Calculated properties

Within r2SCAN with HSE06 band edges, lanthanum-site terbium in La$_{3}$Cu$_{3}$Sb$_{4}$ in I$\bar{4}$3d, #220 (under the most favorable growth conditions for the defect) is found to have a formation energy with Fermi level at valence band top (charge 0) of 0.18 eV.
La2WO6 in P212121 was studied in r2SCAN shifted to the HSE06 gap, where its onset of direct absorption at 1 per μm equals 4.88 eV, its calculated onset above band gap equals 0.03 eV, its onset of direct absorption at 10 per μm equals 5.29 eV, its direct absorption at 589 nm equals 0.00 per μm and its efficiency of an ideal solar cell 0.5 μm thick by direct absorption equals 0.0 %.
Within r²SCAN, Ba3ZnIr2O9 in P63/mmc (remark: may be too low, without LO-TO splitting) is found to have a highest phonon frequency of 737 cm-1.
GaAlO$_{2}$ in R$\bar{3}$m, #166 (under uniaxial strain of +2.4% in the [1$\bar{1}$00] direction) was studied in r²SCAN, where its lowest optical phonon at the zone centre (negative if imaginary) equals 115.8 cm⁻¹.
Within r2SCAN+rVV10 with HSE06 band edges, I on Te's site in zinc-blende CdTe in F-43m (in the growth that favours it most) (remark: further charges may be stable) is found to have a formation energy with Fermi level in mid gap of 0.07 eV.
hexagonal Co (0001) on a RuP$_{2}$ (010) substrate was studied in r2SCAN+rVV10, where its shortest distance across equals 2.08 Å and its interface dipole equals -0.28 eV.
La2Co15Ni2 in R-3m (double counting: fixed, bands: pbesol, kelvin: 600) was studied in PBEsol+DMFT at 600 K with a fixed double counting, where its magnetic ions' share of the states at the poorer edge of the gap by DMFT, taken as 0 if there is no gap or a wide band sets it equals 0.00 % and its mean lasting moment of the Co atoms by DMFT equals 0.78 μB.
Electrons in RbSn2Br5 in I4/mcm was studied in r2SCAN + SOC, where its Seebeck coefficient at 600 K (doping 1e+18 per cm³) equals -553 μV/K, its Seebeck coefficient at 600 K (doping 1e+19 per cm³) equals -355 μV/K, its Seebeck coefficient at 600 K (doping 1e+20 per cm³) equals -163 μV/K and its Seebeck coefficient at 600 K (doping 1e+21 per cm³) equals -71 μV/K.